At the r2SCAN+rVV10 level, RuTiTeO7 in P-1 shows a total spin moment of 0.00 μB/formula unit.
According to r2SCAN+U, Li5Ti3O8 in P2/m has a total spin moment of 0.00 μB/formula unit.
At the r2SCAN+rVV10 level, Ag2CdGeTe2Se2 in C2 shows a total spin moment of 0.00 μB/formula unit.
At the r2SCAN+rVV10 level, TaOBr3 (tantalum oxide tribromide) in P21/m shows a total spin moment of 0.00 μB/formula unit.
According to r²SCAN, CdFeLa2O6 in R-3 (remark: another spin order may be lower) has a total spin moment of 4.0 μB/formula unit.
According to r2SCAN+U, CuCr2O7 (cupric dichromate) in Cmcm has a total spin moment of 0.00 μB/formula unit.
At the r²SCAN level, Sc2(CN2)3 (scandium carbodiimide) in R-3c shows a total spin moment of 0.00 μB/formula unit.
According to r2SCAN+rVV10, ScTe4 in P4/mcc has a total spin moment of 0.00 μB/formula unit.
According to r²SCAN, Ir7HoSr24O48 in P-1 (remark: 4f moments left out; the magnetic order is undecided) has a total spin moment of 0.10 μB/formula unit.
At the r²SCAN level, FeMo in P4/mmm (remark: another spin order may be lower) shows a total spin moment of 2.07 μB/formula unit.
At the r2SCAN+rVV10 level, PtZnSe2 in P42/mmc shows a total spin moment of 0.00 μB/formula unit.
At the r²SCAN level, YBaF5 in C2/c shows a total spin moment of 0.00 μB/formula unit.
At the LDA level, PdPtCoRu in Pmmm (remark: another spin order may be lower) shows a total spin moment of 2.00 μB/formula unit.
At the r2SCAN+rVV10 level, GeMo31S64 in P-6m2 shows a total spin moment of 0.00 μB/formula unit.
According to PBE, VAlCu4O8 in P2/m has a total spin moment of 0.01 μB/formula unit.
According to r²SCAN, Nb2Ti3N6 in P-3m1 has a total spin moment of 0.00 μB/formula unit.